First-principles data

At the PET-OMAD-S (machine-learned potential) level, HgMgSe2 in R3m shows a cell volume (hexagonal axes) of 329.3 Å³ and a number of formula units Z of 3.

At the HSE06 level, Ra2LaMoO6 in C2/m shows a unit cell volume of 326.8 Å³ and a number of formula units Z of 2.